Calculated properties

Within DFT-HSE06, triclinic Li₂ZnCdIn₂Se₆ (P1, No. 1) is found to have an average distance d_avg from Zn to the 4 nearest atoms of 2.488 angstrom.